## Hf2Ta2O9 (space group C2/c)
r2SCAN results
unit-cell volume: 639.1 Å³
number of formula units Z: 4

## silver aluminium oxide (space group Pna21, no. 33)
AM05 results
unit-cell volume: 203.1 Å³
number of atoms in the cell: 16

## Al1 Ta2 (space group I4/mmm, no. 139)
HSE06 results
unit cell volume (6 atoms): 104.2 Å³

## Mn2 Na2 Ni1 O6 (space group R3, no. 146)
PET-OMat-S+D3(BJ) (machine-learned potential) results
unit-cell volume (hexagonal axes, Z = 3): 363.6 Å³

## H5 Os1 Pu1 (space group Cmcm, no. 63)
r2SCAN results
conventional cell volume: 256.8 Å³
number of atoms in the cell: 28
volume per atom: 9.170 Å³

## Mg1 Te7 Zn6 (space group R3m, no. 160)
r2SCAN results
unit cell volume (hexagonal axes): 1229 Å³
number of formula units Z: 3
volume per atom: 29.25 Å³

## As1 La2 Pt2 Sb1 (space group C2/m, no. 12)
MS0 results
unit cell volume: 567.0 Å³
number of formula units Z: 4
volume per atom: 23.62 Å³

## WRu6Al5 (space group Cmmm)
r2SCAN results
conventional cell volume: 325.0 Å³
number of formula units Z: 2

## ordered Sn0.5Ge0.5C4 (space group Cm, no. 8)
PET-MAD-S 1.6 (machine-learned potential) results
cell volume: 169.9 Å³
number of atoms in the cell: 20

## Ac2 Ge2 O7 (space group Cmc21, no. 36)
r2SCAN results
unit cell volume: 579.5 Å³
number of formula units Z: 4

## Al1 Ga1 O6 Sc2 (space group R3, no. 146)
PBE results
volume of the unit cell (hexagonal axes): 316.7 Å³
number of formula units Z: 3

## As1 Cs2 Tl1 (space group Amm2, no. 38)
r2SCAN results
unit-cell volume (8 atoms): 356.0 Å³

## Sr2CaWO6 (space group Fm-3m)
PET-MAD-S 1.6+D3(BJ) (machine-learned potential) results
cell volume V (40 atoms): 557.6 Å³
volume per atom: 13.94 Å³

## Al1 C2 Ge1 Nb4 (space group P-6m2, no. 187)
PET-OMat-S (machine-learned potential) results
volume of the conventional unit cell: 117.7 Å³
number of formula units Z: 1

## ZrSi3C4 (space group Amm2)
MACE-MPA-0 (machine-learned potential) results
volume of the conventional unit cell (16 atoms): 190.7 Å³

## strontium zinc tantalate (space group P-3m1, no. 164)
r2SCAN results
unit-cell volume: 194.1 Å³
number of atoms in the cell: 15

## Li2 Os1 Se6 Ta1 (space group R3, no. 146)
MACE-MPA-0 (machine-learned potential) results
cell volume V (hexagonal axes, Z = 3): 618.5 Å³
volume per atom: 20.62 Å³

## B1 Rh4 Sc2 Zn2 (space group I4/mmm, no. 139)
LDA results
unit cell volume: 243.8 Å³
number of formula units Z: 2
volume per atom: 13.55 Å³

## Al2 Mg2 Ni2 O9 (space group P-3c1, no. 165)
r2SCAN results
conventional cell volume: 268.5 Å³
number of formula units Z: 2

## β-Ga2Se3 (space group Cc)
r²SCANh results
unit cell volume (20 atoms): 501.8 Å³

## Ga2SnO4 (space group Ama2)
HSE06 results
unit cell volume (Z = 4): 423.6 Å³

## Ge1 Si1 (space group Iba2, no. 45)
rSCAN results
unit cell volume: 314.8 Å³
number of formula units Z: 8

## Ba1 Pt1 (space group P63/mmc, no. 194)
HSE06 results
cell volume: 122.2 Å³
number of atoms in the cell: 4

## perovskite-type LuRh3B
PET-OMat-S (machine-learned potential) results
unit cell volume (5 atoms): 72.11 Å³
volume per atom: 14.42 Å³

## Ag3 As1 Se3 (space group R3c, no. 161)
PBEsol results
volume of the conventional unit cell (hexagonal axes): 934.6 Å³
number of formula units Z: 6
volume per atom: 22.25 Å³

## LiSr2BiO (space group P4/mmm)
SevenNet-0+D3(BJ) (machine-learned potential) results
unit cell volume (Z = 1): 117.9 Å³

## Al1 Cd2 N4 P1 (space group Pmn21, no. 31)
r2SCAN results
cell volume (16 atoms): 192.8 Å³
volume per atom: 12.05 Å³

## body-centered cubic wolfram
rSCAN results
unit-cell volume: 31.41 Å³
number of atoms in the cell: 2
volume per atom: 15.70 Å³

## Cs2Ta2VO8 (space group P4bm)
r²SCAN+U results
unit cell volume: 403.3 Å³
number of formula units Z: 2
volume per atom: 15.51 Å³

## Cu13 Pd2 (space group P-1, no. 2)
r2SCAN results
unit cell volume: 179.4 Å³
number of formula units Z: 1

## Mg2 Pd2 Sc1 (space group P-3m1, no. 164)
PBEsol results
volume of the conventional unit cell (5 atoms): 95.71 Å³

## Al3 Co4 Nb1 (space group P4/mmm, no. 123)
HISS results
volume of the unit cell (8 atoms): 92.43 Å³
volume per atom: 11.55 Å³